Sc<sub>2</sub>ZnIn (P4/mmm, no. 123)
functional: r2SCAN+D3(BJ)-ATM
conventional cell volume: 80.15 Å³
number of atoms in the cell: 4
volume per atom: 20.04 Å³

TlYMgS3 (Cmcm)
functional: r2SCAN+rVV10
conventional cell volume: 599.5 Å³
number of atoms in the cell: 24

V<sub>4</sub>Ni<sub>3</sub>Co (P4/mmm, no. 123)
functional: SevenNet-0 (machine-learned potential)
conventional cell volume (Z = 1): 99.16 Å³
volume per atom: 12.39 Å³

FeRhSi (P4/nmm, no. 129)
functional: DFT (r2SCAN)
conventional cell volume: 75.96 Å³
number of formula units Z: 2

Tl<sub>4</sub>BaI<sub>6</sub> (P4/mnc, no. 128)
functional: r2SCAN+rVV10
conventional cell volume (Z = 2): 888.8 Å³
volume per atom: 40.40 Å³

fergusonite YNbO4 (C2/c)
functional: DFT (r2SCAN)
conventional cell volume: 295.4 Å³
number of formula units Z: 4
volume per atom: 12.31 Å³

TaMoS<sub>3</sub>Se (P3m1, no. 156)
functional: r2SCAN+D3(BJ)
conventional cell volume (6 atoms): 115.7 Å³
volume per atom: 19.28 Å³

YHfGa6 (P4/mmm)
functional: PET-OMat-S (machine-learned potential)
conventional cell volume: 148.8 Å³
number of formula units Z: 1

Hf3VO8 (Cmmm)
functional: DFT (PBEsol)
conventional cell volume (24 atoms): 242.6 Å³

ZrRhSb (Pnma)
functional: DFT (r2SCAN)
conventional cell volume (12 atoms): 229.3 Å³

Ca2CoFeO6 (P21/c)
functional: DFT (PBE)
conventional cell volume: 208.8 Å³
number of atoms in the cell: 20
volume per atom: 10.44 Å³

Ga<sub>6</sub>IrTeSe (P-62m, no. 189)
functional: DFT (r2SCAN)
conventional cell volume: 362.3 Å³
number of formula units Z: 2